AsBi5La8 [I-4, tetragonal] by r2SCAN+rVV10 -> number of 5d electrons per lanthanum atom in filled states 2.1, mean energy of the filled lanthanum 5d states measured from the Fermi level -2.05 eV, number of 4f electrons per lanthanum atom in filled states 0.1, mean energy of the filled lanthanum 4f states measured from the Fermi level -1.66 eV, number of 6s electrons per bismuth atom in filled states 1.6, mean energy of the filled bismuth 6s states measured from the Fermi level -10.92 eV
CaH4C4O6 [C2221, orthorhombic], evaluated at temperature T = 300 K by r²SCAN -> CV 2.12 MJ/(m³ K)
Nb3S5 (1-13) surface [P1, triclinic], terminated by 3 S (out of 5 S), with 5 Nb beneath by r²SCAN -> work function Φ 5.43 eV
P2V [C2/m, monoclinic] by r²SCAN -> magnetic moment 0.00 μB per atom
HfTa5 [Cmmm, orthorhombic] by r²SCAN -> nearest-neighbour Ta–Ta distance 2.82 angstrom, NN Hf–Ta separation 2.90 angstrom
NiTeO4 [P21/c] by a test of r2SCAN+U's magnetic order (no splitting calculated) -> HSE06 mean altermagnetic band splitting 0.000 eV
Co2MnO6 [P-1] by r2SCAN+U+rVV10 -> abs(CQ) for Mn 17.2 MHz, highest Mn NQR frequency 4.86 MHz
Hg4MgS5 [I-4m2, tetragonal], electrons by HSE06 + spin-orbit coupling -> Seebeck coefficient (1e+18 cm⁻³ doping, 300 K) -221 μV K⁻¹, Seebeck coefficient (1e+19 cm⁻³ doping, 300 K) -77 μV K⁻¹, Seebeck coefficient (1e+20 cm⁻³ doping, 300 K) -22 μV K⁻¹
ZrTi2Ni9 [R3m] by r²SCAN -> average Bader charge of Zr 1.56 e, average Bader charge of Ti 1.48 e, average Bader charge of Ni -0.50 e
DyGdI2Se2 [Pmm2, orthorhombic] by r2SCAN+rVV10 -> electron band mass 4.50 m₀
La3Ni2N3P2 [I4/mmm], neutral N interstitial, 50-atom cell, from the pure elements by SevenNet-0 (machine-learned potential) -> E_form -0.11 eV
LaNi [P63/mmc, hexagonal] by HSE12s+SOC -> density of electronic states g(E) within roughly 0.2 eV on either side of the Fermi level 0.727 states/eV per atom, mean magnitude of the group velocity on the Fermi surface 4.297 10⁵ m/s
BeF6LuTl [P21/m, monoclinic] by r²SCAN -> principal EFG component Vzz at the Tl site 2.68 ×10²¹ V/m², (Vxx − Vyy)/Vzz at the Tl site 0.60, principal EFG component Vzz at the Lu site 7.56 ×10²¹ V/m², (Vxx − Vyy)/Vzz at the Lu site 0.85, abs(CQ) for Lu 638 MHz, highest Lu NQR frequency 126 MHz
amorphous Al67Ge33 oxide by r2SCAN+rVV10 (remark: a learned potential made the glass) -> density ρ 3.844 g/cm³, Young's modulus 131.474 GPa, average cation coordination 4.679, mean bond length 1.814 angstrom, formation energy -2.660 eV/atom
Ba3MgO9Ru2 [P63/mmc, hexagonal] by r²SCAN -> hull distance 0.0 meV/atom, cohesive energy per atom 5.40 eV/atom, density ρ 6.35 g/cm³
Al2NbTi (001) surface [Amm2, orthorhombic] by r²SCAN -> surface energy per unit area 1.85 J/m2
HfGeO4(001) [I41/a] on InBO3(10-14) [R-3c] by r2SCAN+rVV10 -> interface separation energy 1.22 J/m2, closest atomic contact across the interface 1.95 angstrom, dipole potential step across the interface -0.15 eV
Ga2MoTi3 (100) surface [Cmmm, orthorhombic], 8.5 Å thick by PBEsol -> calculated band gap 0.00 eV
CaIn2Zn9 [R-3m, rhombohedral] by r²SCAN -> small-sphere absorption in water over the 400–700 nm range 6.2 μm²/μm³, small-sphere absorption in water over the 700–1350 nm range 2.0 μm²/μm³
Ag3NbBr2Cl6 [C2/m] by r2SCAN+rVV10 shifted to the HSE06 gap -> refractive index extrapolated to infinite wavelength 2.46, electronic part of the relative permittivity (εel) 6.05, real part of the complex refractive index at 589 nm 2.28, birefringence Δn at long wavelengths 0.413, birefringence at a wavelength of 589 nm 0.220, direct absorption onset at α = 1 μm⁻¹ 1.63 eV
Al6CrLi [P4/mmm, tetragonal] by r²SCAN -> bare intraband plasma frequency ħω_p 3.79 eV, unscreened plasma energy (minimum over polarisation directions) 3.64 eV, lowest plasmon energy ħω_pl 15.91 eV, −ε′/ε″ (633 nm) 0.08, αs (opaque sample) 34 %, VLT (10 nm film) 10 %
Co3FeZn4 [P4/mmm, tetragonal], +1.5% biaxial strain parallel to (001) by PBEsol -> density of electronic states g(E) within roughly 0.2 eV on either side of the Fermi level 1.367 states/eV per atom, spin polarization around the Fermi energy -77.58 %, maximum spin magnetic moment on a single atom 2.370 μB, E(ε) − E(0) 1.305 meV/atom, average in-plane normal stress (+ tensile, − compressive) 1.262 GPa
Mg4PtSn3 [P4/mmm] by r²SCAN -> interband imaginary permittivity ε″ at 0.5 eV 78, interband imaginary permittivity ε″ at 0.75 eV 61, interband imaginary permittivity ε″ at 1 eV 27, interband imaginary permittivity ε″ at 1.25 eV 29, interband imaginary permittivity ε″ at 1.5 eV 29, interband imaginary permittivity ε″ at 2 eV 13
AsISe2Sr4 [P2/m, monoclinic] by r²SCAN -> volume 33.0 A^3/atom